When La₂MnNiGe₄ (space group No. 38) is calculated with r²SCAN, the volume of the unit cell (16 atoms) is 325.6 Å³.
When LaAu2Hg2 (space group I4/mmm) is calculated with r²SCAN, the volume of the unit cell is 239.4 Å³ and the number of atoms in the cell is 10.
We ran PET-OMat-S (machine-learned potential) on CoIrSi₄ (space group No. 166) and found that its volume of the unit cell (hexagonal axes, 36 atoms) is 514.0 Å³ and its volume per atom is 14.28 Å³.
We ran LDA on stannite Cu₂HgGeS₄ (space group No. 121) and found that its volume of the unit cell (Z = 2) is 307.8 Å³.
When V₂OsN (space group No. 194) is calculated with r²SCAN, the volume of the unit cell (Z = 2) is 89.36 Å³.
When Ba2CaMoO6 (space group Fm-3m) is calculated with PET-OMAD-S (machine-learned potential), the volume of the unit cell is 581.9 Å³ and the number of atoms in the cell is 40.
When MgAg₂SnS₄ (space group No. 111) is calculated with PET-OMAD-S (machine-learned potential), the volume of the unit cell is 185.5 Å³ and the number of formula units Z is 1.
When MgHfO3 (space group R3c) is calculated with PET-OMAD-S (machine-learned potential), the volume of the unit cell (hexagonal axes) is 338.0 Å³ and the number of formula units Z is 6.
When Ga₂Nb₅N₄ (space group No. 187) is calculated with r²SCAN, the volume of the unit cell (Z = 1) is 138.1 Å³.
When alpha-tungstic oxide (space group No. 129) is calculated with BLYP, the volume of the unit cell is 118.0 Å³ and the number of formula units Z is 2.
When V₆CoSi₇ (space group No. 123) is calculated with GGA-PBEsol, the volume of the unit cell is 170.1 Å³ and the number of atoms in the cell is 14.
We ran OFR2 on InBAsSb (space group No. 123) and found that its volume of the unit cell is 81.40 Å³ and its number of atoms in the cell is 4.